r2SCAN meta-GGA run on Sr2Au7Ga (P-4m2) finished: resistivity × MFP, worst axis = 18.9 ×10⁻¹⁶ Ω m²
r²SCAN+rVV10 run on C5H9CdClN2S3 (P-1) finished: bulk elastic modulus = 14 GPa
r2SCAN meta-GGA run on Ba2SrPt2 (C2/m) finished: ε1 at 633 nm = 3.7, imaginary part of the dielectric function at 633 nm = 8.4
HSE06 hybrid DFT run on Fr2CaBr2Cl2 (I4/mmm) finished: theoretical direct gap Eg^dir = 5.72 eV, theoretical band gap with SOC = 5.50 eV, theoretical smallest same-k valence-to-conduction gap with SOC = 5.50 eV